Calculated properties

compound	symmetry	theory	remark	result
Ba4 In6 O13	Iba2, No. 45	r²SCAN	-	G 50.5 GPa; elastic modulus 132 GPa; Poisson's ratio 0.31; density ρ 6.61 g/cc; bulk modulus (K) 114 GPa; A^U 0.13
La1 Pt2 Sc1 Zn2	P3̄m1, No. 164	r²SCAN	-	Pt 5d PDOS per atom integrated over occupied states 9.2; occupied Pt 5d band centre relative to EF -3.36 eV; Zn 3d PDOS per atom integrated over occupied states 9.9; occupied Zn 3d band centre relative to EF -7.37 eV
C₁₄H₁₈N₃OP	Cmc2₁, No. 36	r2SCAN+rVV10	-	theoretical minimum direct energy gap 3.55 eV
As1 Li1 Mg1 O4	I4̄, No. 82	SevenNet-0 (machine-learned potential)	without LO-TO splitting	highest phonon wavenumber at q = 0 (without LO–TO splitting) 782 1/cm
Fe6NiPt	Cmmm	r²SCAN	-	average volume of iron atoms by Bader partitioning 11.2 Å³; average volume of nickel atoms by Bader partitioning 12.4 Å³; average volume of platinum atoms by Bader partitioning 18.8 Å³
Sc2Cu2In	P4/mbm	r²SCAN	-	real part of the dielectric function at 633 nm -2.2; ε″(633 nm) 16
Li4In3RhO8	R-3m	HSE06	-	theoretical band gap with SOC 3.66 eV
Cl6 Ga1 In1 U1	P3̄1c, No. 163	r2SCAN+U shifted to the HSE06 gap	-	static refractive index n(0) 1.85; high-frequency dielectric constant 3.41; refractive index at 589 nm 1.91; long-wavelength birefringence 0.053; birefringence Δn at 589 nm 0.061; threshold energy for direct absorption of 1 per micrometer 2.98 eV
a-SiO₂/largely crystalline HfO₂ with a mixed ZrO_x–GdO_x layer (75% Zr, 25% Gd)	-	r²SCAN	a learned potential made the glass	threshold voltage shift ΔVth -0.094 V; extra thickness 2.648 Å; ΔE per cation vs. crystalline oxide 0.219 eV
Be1 Ce2 S4	P2₁/m, No. 11	r²SCAN	-	electron effective mass at 6° from the normal to the ab plane 0.61 m0; electron mass parallel to the b-axis 0.68 m0; electron m* at 6° relative to the a axis 0.78 m0
Ge6 Mn6 Nd1	P6/mmm, No. 191	r2SCAN+DMFT at 600 K with a fixed double counting	-	relative resistivity variation (assumed scattering rate 1/τ → 0.1/τ) 3 %; paramagnetic PF (DMFT, 600 K) 0.1 μW/(cm K²); electronic thermal conductivity κe in the paramagnetic state at 600 K from DMFT 7.4 W/(m·K)
Y3Ag4Zn4	Immm	r²SCAN	-	ρλ product along the least favorable axis 17.5 ×10⁻¹⁶ Ω m²
Ti3Sn	Cmcm	r²SCAN	-	√⟨v_F²⟩ 2.00 10⁵ m/s; plasma frequency along the a axis 1.98 eV; plasma frequency along the b axis 1.34 eV; c-axis plasma frequency 1.89 eV
Br5 I1 Rb2 Tc1	I4mm, No. 107	r2SCAN+rVV10	-	theoretical energy gap 1.53 eV
LaYSn	I4/mmm	r²SCAN	-	La 5d PDOS per atom integrated over occupied states 2.1; occupied La 5d band centre relative to EF -1.40 eV; La 4f PDOS per atom integrated over occupied states 0.1; occupied La 4f band centre relative to EF -1.15 eV; Y 4d PDOS per atom integrated over occupied states 2.0; occupied Y 4d band centre relative to EF -1.48 eV
CoCrO₄·H₂O	C2/c, No. 15	r2SCAN+U	-	main component Vzz of the EFG tensor at Co -9.05 ×10²¹ V/m²; EFG asymmetry parameter η at the Co site 0.76; Co quadrupolar coupling magnitude 91.9 MHz; highest-frequency Co NQR line 18.5 MHz; main component Vzz of the EFG tensor at Cr -1.39 ×10²¹ V/m²; EFG asymmetry parameter η at the Cr site 0.61